We ran r2SCAN with HSE06 band edges on N substituting for S in AgZn2InS4 [I-42m, #121] and found that its zero phonon line (electron capture at charge 0) is 1.53 eV, its relaxation energy (electron capture at charge 0) is 0.19 eV, its mean phonon energy (electron capture at charge 0) is 32 meV, its lower bound on the Huang Rhys factor (electron capture at charge 0) is 6.1, its classical barrier to nonradiative capture (electron capture at charge 0) is 2.30 eV and its emission peak if radiative (electron capture at charge 0) is 1.34 eV.
We ran HSE06 hybrid DFT on Zn in an interstitial position in rutile TiO2 (remark: further charges may be stable) and found that its zero phonon line (hole capture at charge +1) is 3.22 eV, its relaxation energy (hole capture at charge +1) is 0.86 eV, its mean phonon energy (hole capture at charge +1) is 82 meV, its lower bound on the Huang Rhys factor (hole capture at charge +1) is 10.4, its classical barrier to nonradiative capture (hole capture at charge +1) is 1.63 eV and its emission peak if radiative (hole capture at charge +1) is 2.36 eV.
When Ru in an interstitial position in WO3 [P2_1/c, #14] is calculated with DD-RSH-CAM, the zero phonon line (hole capture at charge +3) is 2.41 eV, the relaxation energy (hole capture at charge +3) is 1.22 eV, the mean phonon energy (hole capture at charge +3) is 70 meV, the lower bound on the Huang Rhys factor (hole capture at charge +3) is 17.4, the classical barrier to nonradiative capture (hole capture at charge +3) is 0.29 eV and the emission peak if radiative (hole capture at charge +3) is 1.20 eV.
When Ce substituting for Ga in CuAu-ordered GaAs0.5P0.5 is calculated with r2SCAN with HSE06 band edges, the zero phonon line (electron capture at charge +1) is 1.59 eV, the relaxation energy (electron capture at charge +1) is 0.19 eV, the mean phonon energy (electron capture at charge +1) is 20 meV, the lower bound on the Huang Rhys factor (electron capture at charge +1) is 9.7, the classical barrier to nonradiative capture (electron capture at charge +1) is 2.49 eV and the emission peak if radiative (electron capture at charge +1) is 1.39 eV.
We ran r2SCAN with HSE06 band edges on a Sb interstitial in Sb2O3 [Pccn, #56] and found that its zero phonon line (hole capture at charge -1) is 1.70 eV, its relaxation energy (hole capture at charge -1) is 1.11 eV, its emission peak if radiative (hole capture at charge -1) is 0.59 eV and its emission width at 300 K (hole capture at charge -1) is 0.58 eV.
When a Se antisite on the Ga site in Ga5As3Se3 [Pmm2, #25] (Wyck. 2h, x/a = 0.5, y/b = 0.17, z/c = 0.5) is calculated with r2SCAN+rVV10 with HSE06 band edges, the zero phonon line (electron capture at charge 0) is 0.90 eV, the relaxation energy (electron capture at charge 0) is 0.54 eV, the mean phonon energy (electron capture at charge 0) is 18 meV and the classical barrier to nonradiative capture (electron capture at charge 0) is 0.06 eV.
We ran r2SCAN with HSE06 band edges on Ce substituting for Lu in M-fergusonite LuNbO4 (remark: further charges may be stable) and found that its zero phonon line (hole capture at charge 0) is 3.20 eV, its relaxation energy (hole capture at charge 0) is 0.70 eV, its mean phonon energy (hole capture at charge 0) is 77 meV, its lower bound on the Huang Rhys factor (hole capture at charge 0) is 9.0, its classical barrier to nonradiative capture (hole capture at charge 0) is 2.26 eV and its emission peak if radiative (hole capture at charge 0) is 2.51 eV.
We ran r2SCAN with HSE06 band edges on Er substituting for Mg in MgGaF5 [C222_1, #20] and found that its zero phonon line (hole capture at charge 0) is 6.84 eV, its relaxation energy (hole capture at charge 0) is 2.54 eV, its mean phonon energy (hole capture at charge 0) is 52 meV, its lower bound on the Huang Rhys factor (hole capture at charge 0) is 49.0, its classical barrier to nonradiative capture (hole capture at charge 0) is 1.82 eV and its emission peak if radiative (hole capture at charge 0) is 4.30 eV.
When Ti substituting for Al in Al4SiO8 [C2/m, #12] (on the 4i (0.24, 0, 0.64) site) is calculated with r2SCAN with HSE06 band edges, the zero phonon line (hole capture at charge 0) is 3.64 eV, the relaxation energy (hole capture at charge 0) is 1.12 eV, the mean phonon energy (hole capture at charge 0) is 91 meV, the lower bound on the Huang Rhys factor (hole capture at charge 0) is 12.3, the classical barrier to nonradiative capture (hole capture at charge 0) is 1.42 eV and the emission peak if radiative (hole capture at charge 0) is 2.52 eV.
We ran r2SCAN with HSE06 band edges on Mo on In's site in In2MoO6 [P42/mnm] (remark: further charges may be stable; Its formation energy is below zero at every Fermi level, so either the crystal takes up this defect in bulk, or a competing phase that would limit it isn't listed) and found that its zero phonon line (hole capture at charge +2) is 1.83 eV, its relaxation energy (hole capture at charge +2) is 0.72 eV, its mean phonon energy (hole capture at charge +2) is 69 meV, its lower bound on the Huang Rhys factor (hole capture at charge +2) is 10.4, its classical barrier to nonradiative capture (hole capture at charge +2) is 0.43 eV and its emission peak if radiative (hole capture at charge +2) is 1.11 eV.
When Ce substituting for Hf in HfS2 [P6_3/mmc, #194] is calculated with r2SCAN+rVV10 with HSE06 band edges, the zero phonon line (hole capture at charge -1) is 1.59 eV, the relaxation energy (hole capture at charge -1) is 0.28 eV, the mean phonon energy (hole capture at charge -1) is 33 meV, the lower bound on the Huang Rhys factor (hole capture at charge -1) is 8.5, the classical barrier to nonradiative capture (hole capture at charge -1) is 1.50 eV and the emission peak if radiative (hole capture at charge -1) is 1.31 eV.
We ran r2SCAN+rVV10 with HSE06 band edges on a Mo interstitial in HfMo2O8 [P-31c, #163] and found that its zero phonon line (electron capture at charge +4) is 2.67 eV, its relaxation energy (electron capture at charge +4) is 0.63 eV, its mean phonon energy (electron capture at charge +4) is 78 meV, its lower bound on the Huang Rhys factor (electron capture at charge +4) is 8.0 and its emission peak if radiative (electron capture at charge +4) is 2.04 eV.
We ran r2SCAN with HSE06 band edges on Al substituting for Be in wurtzite-derived BeSiN2 (remark: further charges may be stable) and found that its zero phonon line (hole capture at charge -1) is 5.65 eV, its relaxation energy (hole capture at charge -1) is 1.62 eV, its mean phonon energy (hole capture at charge -1) is 90 meV, its lower bound on the Huang Rhys factor (hole capture at charge -1) is 17.9, its classical barrier to nonradiative capture (hole capture at charge -1) is 2.52 eV and its emission peak if radiative (hole capture at charge -1) is 4.03 eV.
We ran r2SCAN with HSE06 band edges on Si substituting for Al in CaAl2O(BO3)2 [R-3c, #167] and found that its zero phonon line (hole capture at charge 0) is 5.05 eV, its relaxation energy (hole capture at charge 0) is 2.53 eV, its mean phonon energy (hole capture at charge 0) is 93 meV, its lower bound on the Huang Rhys factor (hole capture at charge 0) is 27.2, its classical barrier to nonradiative capture (hole capture at charge 0) is 0.63 eV and its emission peak if radiative (hole capture at charge 0) is 2.52 eV.
When Co substituting for Hg in Hg2BeTe3 [Cmc2_1, #36] is calculated with r2SCAN+rVV10 with HSE06 band edges, the zero phonon line (hole capture at charge -1) is 0.90 eV, the relaxation energy (hole capture at charge -1) is 0.16 eV, the mean phonon energy (hole capture at charge -1) is 17 meV, the lower bound on the Huang Rhys factor (hole capture at charge -1) is 9.3, the classical barrier to nonradiative capture (hole capture at charge -1) is 0.87 eV and the emission peak if radiative (hole capture at charge -1) is 0.74 eV.
We ran r2SCAN+rVV10 with HSE06 band edges on Sn substituting for In in InGaS3 [Cmc2_1, #36] and found that its zero phonon line (hole capture at charge 0) is 1.94 eV, its relaxation energy (hole capture at charge 0) is 0.43 eV, its mean phonon energy (hole capture at charge 0) is 32 meV, its lower bound on the Huang Rhys factor (hole capture at charge 0) is 13.4, its classical barrier to nonradiative capture (hole capture at charge 0) is 1.32 eV and its emission peak if radiative (hole capture at charge 0) is 1.51 eV.
We ran r2SCAN with HSE06 band edges on C substituting for O in monoclinic La2SiO5 (site multiplicity 4, Wyckoff letter e, coordinates 0.29 0.07 0.37) and found that its zero phonon line (electron capture at charge +3) is 3.23 eV, its relaxation energy (electron capture at charge +3) is 1.22 eV, its mean phonon energy (electron capture at charge +3) is 71 meV, its lower bound on the Huang Rhys factor (electron capture at charge +3) is 17.1, its classical barrier to nonradiative capture (electron capture at charge +3) is 0.83 eV and its emission peak if radiative (electron capture at charge +3) is 2.01 eV.
When an Al monovacancy in ordered In0.5Al0.5P [I-42d, #122] is calculated with r2SCAN with HSE06 band edges, the zero phonon line (hole capture at charge -3) is 1.60 eV, the relaxation energy (hole capture at charge -3) is 0.16 eV, the mean phonon energy (hole capture at charge -3) is 27 meV and the emission peak if radiative (hole capture at charge -3) is 1.44 eV.
We ran r2SCAN+rVV10 with HSE06 band edges on Ni substituting for Bi in skippenite (Bi2TeSe2) (remark: further charges may be stable) and found that its zero phonon line (electron capture at charge +1) is 0.96 eV, its relaxation energy (electron capture at charge +1) is 0.31 eV, its mean phonon energy (electron capture at charge +1) is 13 meV, its lower bound on the Huang Rhys factor (electron capture at charge +1) is 23.4, its classical barrier to nonradiative capture (electron capture at charge +1) is 0.34 eV and its emission peak if radiative (electron capture at charge +1) is 0.65 eV.
When a Sb antisite on the Mg site in Mg4Sb2O9 [P-3c1, #165] (4d site at (1/3, 2/3, 0.02)) is calculated with r2SCAN with HSE06 band edges (remark: further charges may be stable), the zero phonon line (hole capture at charge +1) is 2.85 eV, the relaxation energy (hole capture at charge +1) is 0.91 eV, the mean phonon energy (hole capture at charge +1) is 69 meV, the lower bound on the Huang Rhys factor (hole capture at charge +1) is 13.1, the classical barrier to nonradiative capture (hole capture at charge +1) is 1.03 eV and the emission peak if radiative (hole capture at charge +1) is 1.94 eV.
When an As monovacancy in K2LiInAs2 [Cmce, #64] (Wyck. 8f, x/a = 0, y/b = 0.1, z/c = 0.23) is calculated with r2SCAN+rVV10 with HSE06 band edges (remark: further charges may be stable), the zero phonon line (hole capture at charge 0) is 1.04 eV, the relaxation energy (hole capture at charge 0) is 0.33 eV, the mean phonon energy (hole capture at charge 0) is 19 meV, the lower bound on the Huang Rhys factor (hole capture at charge 0) is 17.5, the classical barrier to nonradiative capture (hole capture at charge 0) is 0.39 eV and the emission peak if radiative (hole capture at charge 0) is 0.72 eV.
When a P monovacancy in Sr3ScP3 [P2_1/c, #14] (site multiplicity 4, Wyckoff letter e, coordinates 0.38 0.08 0.66) is calculated with r2SCAN+rVV10 with HSE06 band edges, the zero phonon line (electron capture at charge +2) is 1.23 eV, the relaxation energy (electron capture at charge +2) is 0.30 eV, the mean phonon energy (electron capture at charge +2) is 22 meV, the lower bound on the Huang Rhys factor (electron capture at charge +2) is 14.1, the classical barrier to nonradiative capture (electron capture at charge +2) is 0.71 eV and the emission peak if radiative (electron capture at charge +2) is 0.93 eV.
We ran r2SCAN+rVV10 with HSE06 band edges on N substituting for S in GeSeS [P2_1/c, #14] and found that its zero phonon line (electron capture at charge 0) is 1.71 eV, its relaxation energy (electron capture at charge 0) is 0.40 eV, its mean phonon energy (electron capture at charge 0) is 39 meV, its lower bound on the Huang Rhys factor (electron capture at charge 0) is 10.3, its classical barrier to nonradiative capture (electron capture at charge 0) is 1.09 eV and its emission peak if radiative (electron capture at charge 0) is 1.32 eV.
We ran r2SCAN with HSE06 band edges on In on Zn's site in ZnAu2F8 [P21/c] (remark: further charges may be stable) and found that its zero phonon line (hole capture at charge 0) is 2.46 eV, its relaxation energy (hole capture at charge 0) is 1.15 eV, its mean phonon energy (hole capture at charge 0) is 46 meV, its lower bound on the Huang Rhys factor (hole capture at charge 0) is 25.1 and its emission peak if radiative (hole capture at charge 0) is 1.31 eV.
We ran HSE06 hybrid DFT on Zn substituting for Ga in GaN (remark: further charges may be stable) and found that its zero phonon line (electron capture at charge 0) is 2.83 eV, its relaxation energy (electron capture at charge 0) is 0.35 eV, its mean phonon energy (electron capture at charge 0) is 60 meV, its lower bound on the Huang Rhys factor (electron capture at charge 0) is 5.8, its classical barrier to nonradiative capture (electron capture at charge 0) is 4.47 eV and its emission peak if radiative (electron capture at charge 0) is 2.49 eV.
When H in an interstitial position in chalcopyrite MgGeAs2 is calculated with r2SCAN with HSE06 band edges, the zero phonon line (electron capture at charge 0) is 0.89 eV and the relaxation energy (electron capture at charge 0) is 1.23 eV.
When Cr on Nb's site in Bi7Nb3O18 [P1] (site 1a at 0.83 0.64 0.79) is calculated with r2SCAN with HSE06 band edges, the zero phonon line (hole capture at charge -2) is 1.66 eV, the relaxation energy (hole capture at charge -2) is 0.79 eV, the mean phonon energy (hole capture at charge -2) is 54 meV, the lower bound on the Huang Rhys factor (hole capture at charge -2) is 14.7, the classical barrier to nonradiative capture (hole capture at charge -2) is 0.23 eV and the emission peak if radiative (hole capture at charge -2) is 0.86 eV.
We ran r2SCAN+rVV10 with HSE06 band edges on a Sb monovacancy in ZnAlSbTe [R3m, #160] (remark: further charges may be stable) and found that its zero phonon line (hole capture at charge -3) is 1.28 eV, its relaxation energy (hole capture at charge -3) is 0.17 eV, its mean phonon energy (hole capture at charge -3) is 23 meV, its lower bound on the Huang Rhys factor (hole capture at charge -3) is 7.3, its classical barrier to nonradiative capture (hole capture at charge -3) is 1.85 eV and its emission peak if radiative (hole capture at charge -3) is 1.11 eV.
We ran r2SCAN with HSE06 band edges on Y substituting for Cd in CdPdF6 [R-3, #148] (remark: further charges may be stable) and found that its zero phonon line (hole capture at charge 0) is 2.33 eV, its relaxation energy (hole capture at charge 0) is 0.97 eV, its mean phonon energy (hole capture at charge 0) is 54 meV, its lower bound on the Huang Rhys factor (hole capture at charge 0) is 18.1, its classical barrier to nonradiative capture (hole capture at charge 0) is 0.48 eV and its emission peak if radiative (hole capture at charge 0) is 1.36 eV.
We ran r2SCAN+rVV10 with HSE06 band edges on a Se interstitial in Ca2Bi2Se5 [P-3m1, #164] and found that its zero phonon line (electron capture at charge +2) is 0.83 eV and its relaxation energy (electron capture at charge +2) is 0.76 eV.
We ran r2SCAN with HSE06 band edges on Tb substituting for Mg in MgCrO4 [Cmcm, #63] (remark: further charges may be stable) and found that its zero phonon line (hole capture at charge 0) is 2.50 eV, its relaxation energy (hole capture at charge 0) is 1.00 eV, its mean phonon energy (hole capture at charge 0) is 70 meV, its classical barrier to nonradiative capture (hole capture at charge 0) is 0.56 eV, its emission peak if radiative (hole capture at charge 0) is 1.50 eV and its emission width at 300 K (hole capture at charge 0) is 0.67 eV.
When N substituting for O in SnB2O3F2 [P31m, #157] is calculated with r2SCAN+rVV10 with HSE06 band edges (remark: further charges may be stable), the zero phonon line (electron capture at charge 0) is 4.30 eV, the relaxation energy (electron capture at charge 0) is 1.09 eV, the mean phonon energy (electron capture at charge 0) is 85 meV, the emission peak if radiative (electron capture at charge 0) is 3.20 eV and the emission width at 300 K (electron capture at charge 0) is 0.75 eV.